Calculated properties

Ba2CdIn6 (space group P-3m1)
functional: MACE-MPA-0 (machine-learned potential)
unit-cell volume (9 atoms): 274.3 Å³